Computed values

Calculations on Na8Sb2S (C2/m) with r2SCAN+rVV10 yield a conduction-band effective mass at 5° from the c axis of 0.14 m_e, an electron eff. mass (5° off the (100) normal) of 0.17 m_e and an effective mass of electrons along the crystallographic b axis of 0.18 m_e.
Calculations on Sr5Fe4MoO15 (#12) with r2SCAN+U yield an effective mass of electrons along the crystallographic b axis of 0.64 m_e, a me* at 19° from a of 0.66 m_e and an effective mass of electrons at an angle of 19° to the normal of the ab plane of 1.4 m_e.
With DFT-r2SCAN, we obtain for K3MnRh3S8 (R-3m) an in-plane electron effective mass m*ab of 0.75 m_e and an effective mass of electrons along the crystallographic c axis of 2.1 m_e.
Calculations on RbHoSe4 (#125) with r2SCAN+rVV10 yield an in-plane electron effective mass m*ab of 0.35 m_e and an effective mass of electrons along the crystallographic c axis of 3.5 m_e.
With r2SCAN+U, we obtain for Pr2ZnMnO6 (#12) an electron mass 9° off the [10−1] direction of 1.1 m_e, an electron mass 26° off the [101] direction of 1.2 m_e and an effective mass of electrons along the crystallographic b axis of 1.3 m_e.
Calculations on LiCaI3 (P21/m) with r2SCAN+rVV10 yield an effective mass of electrons along the crystallographic b axis of 0.41 m_e, an electron mass 8° off the [10−1] direction of 1.0 m_e and an electron eff. mass (26° off the (100) normal) of 3.0 m_e.
Calculations on BiRhTeO6 (#163) with DFT-r2SCAN yield an in-plane electron effective mass m*ab of 0.78 m_e and an effective mass of electrons along the crystallographic c axis of 0.59 m_e.
With r2SCAN+rVV10, we obtain for Na3La2AcSe6 (#12) an electron mass 9° off the [10−1] direction of 0.62 m_e and a me* perpendicular to that axis of 0.57 m_e.
Calculations on lanarkite-type dilead molybdate with DFT-r2SCAN yield an effective mass of electrons at an angle of 7° to the normal of the ab plane of 0.69 m_e, an effective mass of electrons along the crystallographic b axis of 1.4 m_e and a me* at 7° from a of 1.8 m_e.
With r2SCAN+rVV10, we obtain for C15H18N4O2 (#2) an electron mass 11° off the [10−1] direction of 5.8 m_e, an electron mass 14° off the [101] direction of 7.0 m_e and an effective electron mass at 12° to the b* axis of 29 m_e.
Calculations on Rb2SrCd2O4 (#12) with DFT-r2SCAN yield an effective mass of electrons at an angle of 21° to the normal of the ab plane of 0.29 m_e, an electron effective mass along [10−1] of 0.60 m_e and an effective mass of electrons along the crystallographic b axis of 0.66 m_e.
Calculations on Li2TiS3 (#12) with DFT-r2SCAN yield an electron effective mass m* parallel to the reciprocal axis a* of 0.92 m_e, an effective mass of electrons along the crystallographic b axis of 1.5 m_e and an effective mass of electrons along the crystallographic c axis of 1.6 m_e.